Computed values

monoclinic Ba2 Hf3 O8 (space group C2/m), Hf vacancy (VHf), lattice site 4h, frac. coords 0 0.26 0.5, in the growth limit where the defect forms most readily
functional: r²SCAN with HSE06 band edges
remark: further charges may be stable
formation energy in the +4 charge state with the Fermi level at the valence band maximum: 2.44 eV
formation energy in the +3 charge state with the Fermi level at the valence band maximum: 2.32 eV
formation energy in the +2 charge state with the Fermi level at the valence band maximum: 3.17 eV
formation energy in the +1 charge state with the Fermi level at the valence band maximum: 4.06 eV
formation energy in the 0 charge state with the Fermi level at the valence band maximum: 5.55 eV
formation energy in the -1 charge state with the Fermi level at the valence band maximum: 7.19 eV

LaOS (space group Cmce), La vacancy, in the growth that favours it most
functional: r²SCAN with HSE06 band edges
remark: further charges may be stable
formation energy in the -3 charge state with the Fermi level at the valence band maximum: 4.72 eV

Cs3B6H12Se4Br (space group P63mc), Br vacancy, in equilibrium with the phases into which the crystal would decompose
functional: r²SCAN with HSE06 band edges
formation energy in the +1 charge state with the Fermi level at the valence band maximum: -1.09 eV
formation energy in the 0 charge state with the Fermi level at the valence band maximum: 3.09 eV
formation energy in the -1 charge state with the Fermi level at the valence band maximum: 8.85 eV

triclinic Mo1 N3 Sr1 (space group P1), S substitutional on N (SN), 1a site (0.55, 0.87, 0.65), in equilibrium with the host's decomposition products
functional: r²SCAN with HSE06 band edges
remark: further charges may be stable
formation energy in the +1 charge state with the Fermi level at the valence band maximum: 1.25 eV
formation energy in the 0 charge state with the Fermi level at the valence band maximum: 2.63 eV

orthorhombic Cu3 Sb1 Se3 (space group Pnma), antisite Sb on the Cu sublattice (SbCu), 4c site (0.21, 0.25, 0.05), most favorable growth conditions for this defect
functional: r²SCAN with HSE06 band edges
remark: further charges may be stable
formation energy in the -4 charge state with the Fermi level at the valence band maximum: 6.89 eV

Sr2MgBiSb (space group Cmc21), Sb vacancy, in the growth that favours it most
functional: r²SCAN+rVV10 with HSE06 band edges
formation energy in the +3 charge state with the Fermi level at the valence band maximum: 0.80 eV
formation energy in the +2 charge state with the Fermi level at the valence band maximum: 0.54 eV
formation energy in the +1 charge state with the Fermi level at the valence band maximum: 0.86 eV
formation energy in the 0 charge state with the Fermi level at the valence band maximum: 1.94 eV
formation energy in the -1 charge state with the Fermi level at the valence band maximum: 3.41 eV

monoclinic Mg6 S1 Se5 (space group C2/m), S vacancy (VS), under the most favorable growth conditions for the defect
functional: r²SCAN with HSE06 band edges
remark: further charges may be stable
formation energy in the +2 charge state with the Fermi level at the valence band maximum: -2.82 eV
formation energy in the +1 charge state with the Fermi level at the valence band maximum: -0.72 eV
formation energy in the 0 charge state with the Fermi level at the valence band maximum: 1.56 eV

cubic inverse perovskite Ca₃GeO, La substitutional on Ca (LaCa), under the most favorable growth conditions for the defect
functional: r²SCAN with HSE06 band edges
remark: further charges may be stable
formation energy in the +1 charge state with the Fermi level at the valence band maximum: 0.25 eV
formation energy in the 0 charge state with the Fermi level at the valence band maximum: 0.74 eV

orthorhombic Ba3 O1 Sb2 (space group Pbam), N substitutional on O (NO), under the most favorable growth conditions for the defect
functional: r²SCAN+rVV10 with HSE06 band edges
remark: further charges may be stable
formation energy in the 0 charge state with the Fermi level at the valence band maximum: 2.23 eV
formation energy in the -1 charge state with the Fermi level at the valence band maximum: 2.65 eV

cubic Bi1 Co1 Se1 (space group P2₁3), F substitutional on Se (FSe), under the most favorable growth conditions for the defect
functional: r²SCAN with HSE06 band edges
formation energy in the +1 charge state with the Fermi level at the valence band maximum: 1.40 eV
formation energy in the 0 charge state with the Fermi level at the valence band maximum: 2.19 eV

ScInS3 (space group Cmc21), Mg on Sc's site, in the growth that favours it most
functional: r²SCAN+rVV10 with HSE06 band edges
formation energy in the +1 charge state with the Fermi level at the valence band maximum: 1.11 eV
formation energy in the 0 charge state with the Fermi level at the valence band maximum: 1.18 eV
formation energy in the -1 charge state with the Fermi level at the valence band maximum: 1.42 eV

monoclinic Bi2 Ca1 O4 (space group C2/c), Ca self-interstitial (Caᵢ), under the most favorable growth conditions for the defect
functional: r²SCAN with HSE06 band edges
formation energy in the +2 charge state with the Fermi level at the valence band maximum: -1.96 eV
formation energy in the +1 charge state with the Fermi level at the valence band maximum: 1.37 eV
formation energy in the 0 charge state with the Fermi level at the valence band maximum: 4.37 eV

Hg2GeO4 (space group Fddd), Hg on Ge's site, in equilibrium with the phases into which the crystal would decompose
functional: r²SCAN+rVV10 with HSE06 band edges
remark: further charges may be stable
formation energy in the -1 charge state with the Fermi level at the valence band maximum: 5.05 eV
formation energy in the -2 charge state with the Fermi level at the valence band maximum: 6.89 eV

InGa3O6 (space group P-1), interstitial In, in the growth that favours it most
functional: r²SCAN with HSE06 band edges
formation energy in the 0 charge state with the Fermi level at the valence band maximum: 5.62 eV

tetragonal Mg3 O4 Zn1 (space group P4/mmm), O self-interstitial (Oᵢ), under the most favorable growth conditions for the defect
functional: r²SCAN with HSE06 band edges
remark: further charges may be stable
formation energy in the 0 charge state with the Fermi level at the valence band maximum: 3.54 eV
formation energy in the -1 charge state with the Fermi level at the valence band maximum: 7.30 eV
formation energy in the -2 charge state with the Fermi level at the valence band maximum: 10.86 eV

hexagonal Al1 In1 O3 (space group P6₃/mmc), antisite Al on the In sublattice (AlIn), under the most favorable growth conditions for the defect
functional: r²SCAN with HSE06 band edges
formation energy in the 0 charge state with the Fermi level at the valence band maximum: 0.37 eV